wurtzite GaN (P63mc, no. 186), In-Be pair (In_Ga–Be_Ga) by HSE06 (remark: shallow levels aren't counted) => max. stable charge state 0 e, lowest stable net charge -1 e
diamond cubic Si, Zn-B pair (Zn_Si–B_Si) by HSE06 (remark: shallow levels aren't counted) => max. stable charge state 0 e, lowest stable net charge -2 e